Computed values

| crystal | symmetry | case | functional | remark | result |
|---|---|---|---|---|---|
| Ta3Ru5 | Cmmm | - | r2SCAN | metallic, and in good metals electrons carry most of the heat | bulk-to-shear modulus ratio 2.35; speed of longitudinal sound waves 5.54 km/s; shear-wave speed c_s 2.89 km/s; mean sound velocity v_m 3.23 km/s; θ_Debye 388 K; minimum lattice thermal conductivity 1.0 W/mK |
| cubic Zr₆Pd₇Al₁₆ intermetallic | Fm-3m | u: 2.0, j: 0.7, double counting: fixed, bands: pbesol, kelvin: 600 | PBEsol+DMFT at 600 K with U = 2 eV, J = 0.7 eV and a fixed double counting, paramagnetic | - | DMFT bandgap E_g in the PM phase 0.0 eV; mass renormalisation factor within DMFT 1.00; DMFT-calculated electronic heat capacity coefficient per f.u. 21.6 mJ/(mol K²); largest long-lived local moment along one axis in paramagnetic DMFT 0.00 μ_B; maximum DMFT instantaneous local moment √⟨m_z²⟩ 0.786 μ_B |
| trigonal Ag₆Mo₂O₇ClF₃ | P3m1 | - | HSE06 | - | calculated direct band gap 3.59 eV; calculated energy gap including spin-orbit interaction 3.10 eV |
| triclinic ZnCo₂SbO₆ | P1 | - | r²SCAN+U | - | electron effective mass m_e* at 4° from c 1.7 m0; effective electron mass at 15° to the a direction 7.7 m0; effective mass of electrons (15° from the normal to the a–c plane) 35 m0 |
| monoclinic Y₄CTe₂S | P2/m | - | r2SCAN | - | plasma energy ħω_p 2.65 eV; v_F,rms 4.33 ×10⁵ m/s; ρ·λ 32.7 ×10⁻¹⁶ Ω m²; plasma frequency along the direction where it is lowest 1.71 eV; maximum plasma frequency 3.13 eV; resistivity scaling figure of merit ρλ for the best axis 24.1 ×10⁻¹⁶ Ω m² |
| monoclinic NaLiTiN₂ (sodium lithium titanium nitride) | C2/m | - | r2SCAN | - | abs(C_Q) for Li 0.067 MHz; highest Li NQR frequency 0.034 MHz; main component V_zz of the EFG tensor at Ti 6.93 ×10²¹ V/m²; asymmetry parameter of the electric field gradient at Ti 0.18; abs(C_Q) for Ti 41.4 MHz; highest Ti NQR frequency 8.84 MHz |
| monoclinic Sr₅Mg₂ intermetallic | C2/c | - | r2SCAN | - | mean atomic volume 47.1 Å3/atom |
| triclinic La₆OsCl₁₀ (lanthanum osmium chloride) | P-1 | - | r²SCAN+rVV10 | - | 11 component of the elastic stiffness tensor in Voigt notation 48.6 GPa; 12 component of the elastic stiffness tensor in Voigt notation 12.6 GPa; 13 component of the elastic stiffness tensor in Voigt notation 15.9 GPa; 22 component of the elastic stiffness tensor in Voigt notation 49.8 GPa; 23 component of the elastic stiffness tensor in Voigt notation 20.1 GPa; 33 component of the elastic stiffness tensor in Voigt notation 47.4 GPa |